First-principles data

LiCuCO3 (P21/c), Cl on O's site, site 4e at 0.14 -0.0 0.32 by r²SCAN with HSE06 band edges => donor level (+/0) above Ev 0.90 eV, donor level (+/0) below Ec 2.66 eV, acceptor level (0/-) above Ev 1.06 eV, acceptor level (0/-) below Ec 2.50 eV
InGeO3 (P-31m), In vacancy (V_In) by r²SCAN with HSE06 band edges (remark: further charges may be stable) => acceptor level (0/-) above Ev 1.14 eV, acceptor level (0/-) below Ec 1.59 eV, transition level (-/3-) above Ev 1.47 eV, transition level (-/3-) below Ec 1.27 eV